First-principles data

DFT (r2SCAN) predicts that monoclinic Mg1 Sc2 (#12) has a formation energy of 0.0 eV/atom.
DFT (r2SCAN) gives tetragonal B1 Cu2 Mg2 Pt4 (#139) a bulk modulus B0 of 174 GPa.
hybrid DFT (HSE06) gives orthorhombic O4 Pt1 W1 (#63) (no spin) a computed energy gap of 1.5 eV.
r2SCAN+rVV10 predicts that tetragonal Cl2 Cs2 I2 Pu1 (#139) has an absolute value of the spin moment μS at the Pu site (SOC included) of 5.19 μB and a net spin moment μS from a spin-orbit calculation of 5.86 μB per formula unit.
LAK predicts that trigonal F6 Mo1 Pb1 (#149) (+1.5% uniaxial strain along [0001]) has a highest spin magnetic moment among all atomic sites of 1.704 μB.
r2SCAN+rVV10 predicts that α-stannous selenide (+1.6% uniaxial strain along [100], other dimensions held) has an average nearest-neighbour interatomic distance of 2.755 Å, a d_min(Se–first shell) of 2.755 Å and a first-shell Se bond distance (max.) of 2.776 Å.
r2SCAN+rVV10 gives hexagonal Ba1 Cu2 Sr1 (#187) a density of states at the Fermi level of 0.56 per eV per atom.
DFT (r2SCAN) predicts that tetragonal As1 La1 Pd2 Sb1 (#129) has an As 4p partial density of states at the Fermi level per eV per As atom of 0.22.